Compound; Symmetry; Method; Result
anatase-type SnO2; -; PBEsol; "unit cell volume (12 atoms) 164.9 Å³; volume per atom 13.74 Å³"
FeCoPt5; R3m; SevenNet-l3i5 (machine-learned potential); "cell volume (hexagonal axes) 303.2 Å³; number of atoms in the cell 21; volume per atom 14.44 Å³"
Heusler Co2TiSn; Fm-3m; PET-OMATPES (a learned potential that was trained on r2SCAN), at its own relaxed structure and not DFT's; volume of the unit cell (Z = 4) 222.4 Å³
K2ThF6; P-62m; SevenNet-0 (machine-learned potential); "volume of the unit cell 148.8 Å³; number of formula units Z 1"
Na3SnTaSi3O12; Cc; r2SCAN+rVV10; "cell volume V 1020 Å³; number of formula units Z 4"
VRh; P2/m; LDA; "unit cell volume 77.67 Å³; number of atoms in the cell 6"
Li2HgSiSe4; I-42m; PBEsol; unit-cell volume (16 atoms) 376.1 Å³
CrMoC2; R-3m; SevenNet-0 (machine-learned potential); "cell volume V (hexagonal axes) 115.7 Å³; number of formula units Z 3"
CaYGa2; Pmmn; PBE; "conventional cell volume (8 atoms) 202.0 Å³; volume per atom 25.25 Å³"
RhAu2Bi4; C2/m; r2SCAN+rVV10; unit cell volume (Z = 4) 691.0 Å³
SiBr3; R-3; PBEsol+D3; volume of the unit cell (hexagonal axes, Z = 6) 733.3 Å³
HfAs2; Pnma; r2SCAN; "conventional cell volume 225.6 Å³; number of formula units Z 4"
MnTcSi14N32; P-1; r2SCAN; "cell volume (48 atoms) 361.9 Å³; volume per atom 7.540 Å³"
Si5C3Ge2; I-4m2; HISS; unit-cell volume (20 atoms) 274.9 Å³
Hf2As; P4/nmm; LDA; "cell volume V 109.3 Å³; number of formula units Z 2; volume per atom 18.21 Å³"
Na4SeSO8; F222; PBE; "volume of the conventional unit cell 784.2 Å³; number of atoms in the cell 56"
Ce5AcN6; C2/m; r2SCAN; "cell volume V 410.9 Å³; number of formula units Z 2; volume per atom 17.12 Å³"
AgBiSBr2; Cmcm; LDA; "cell volume V (20 atoms) 484.0 Å³; volume per atom 24.20 Å³"
Sn2ScTaO6; P4/mmm; PBE; volume of the unit cell (10 atoms) 135.1 Å³
SiTe4; P-4; r2SCAN+rVV10; cell volume V (Z = 1) 171.0 Å³
AgCuO2; C2/m; HSE06; unit cell volume (Z = 2) 105.5 Å³
CuAgB2S2Se2; C2; PET-OMat-S (machine-learned potential); conventional cell volume (16 atoms) 268.2 Å³
YCrNi4; F-43m; r2SCAN; "unit-cell volume 328.9 Å³; number of atoms in the cell 24; volume per atom 13.71 Å³"
Sn3GeO8; Immm; r2SCAN; "unit cell volume 274.1 Å³; number of atoms in the cell 24"